First-principles data

compound, space group, theory, result
rhombohedral La4Ir2Br, "R-3m, rhombohedral", r2SCAN+rVV10, unscreened Drude plasma frequency ħω_p 2.30 eV; minimum Drude plasma frequency over polarization directions 1.45 eV; lowest plasmon energy 10.42 eV; −ε_1/ε_2 at 633 nm 0.15; total solar absorptance of an opaque surface 54 %; light transmittance τ_v of a 10 nm layer 54 %
trigonal ZrTaAlC, "P-3m1, trigonal", r2SCAN, unscreened Drude plasma frequency ħω_p 3.35 eV; minimum Drude plasma frequency over polarization directions 2.46 eV; lowest plasmon energy 18.78 eV; total solar absorptance of an opaque surface 49 %; light transmittance τ_v of a 10 nm layer 31 %; hyperbolic bandwidth 0.00 eV